First-principles data

| Compound | Space group | Functional | Atomic volume [Å3/atom] |
|---|---|---|---|
| rhombohedral Mg$_{20}$Zn$_7$Mn$_8$O$_{35}$ | R-3 | DFT-r2SCAN | 9.7 |